1. half-Heusler LaPdBi: r2SCAN and r2SCAN+rVV10 high-frequency dielectric constant 19.0, ionic contribution to the dielectric constant 2.38, real part of the refractive index 4.36, birefringence Δn 0.000, reflectance in the transparent region below the gap 0.393, electronic polarizability αe 16.7 Å³ per formula unit
2. AsSF (space group P21/m): r2SCAN and r2SCAN+rVV10 high-frequency dielectric constant 4.50, ionic contribution to the dielectric constant 1.97, real part of the refractive index 2.12, birefringence Δn 0.765, reflectance in the transparent region below the gap 0.129, electronic polarizability αe 7.95 Å³ per formula unit
3. silver gallium selenide (space group I-42d): DFT-r2SCAN (remark: a coarse k-mesh leaves it low) high-frequency dielectric constant 7.4 [experiment: electronic permittivity = 6.8 (298 K)]
4. magnesium boride (Mg2B25) (space group P-4n2): DFT-HSE06 high-frequency dielectric constant 8.62, real part of the refractive index 2.94, birefringence Δn 0.150, reflectance in the transparent region below the gap 0.242, electronic polarizability αe 35.5 Å³ per formula unit
5. titanium tin fluoride (TiSnF6) (space group C2/c): DFT-r2SCAN high-frequency dielectric constant 3.01, real part of the refractive index 1.73, birefringence Δn 0.070, reflectance in the transparent region below the gap 0.072, electronic polarizability αe 11.3 Å³ per formula unit, largest ωLO among the polar modes 696 1/cm
6. monoclinic Ba2CoSi2O7: r2SCAN+U and HSE06 high-frequency dielectric constant 2.95, ionic contribution to the dielectric constant 6.05, real part of the refractive index 1.72, birefringence Δn 0.025, reflectance in the transparent region below the gap 0.070, electronic polarizability αe 16.9 Å³ per formula unit
7. barium silver zirconium fluoride (BaAg2ZrF8) (space group P2/m): DFT-r2SCAN (remark: has imaginary modes) high-frequency dielectric constant 2.54, real part of the refractive index 1.59, birefringence Δn 0.033, reflectance in the transparent region below the gap 0.052, electronic polarizability αe 15.7 Å³ per formula unit, largest ωLO among the polar modes 565 1/cm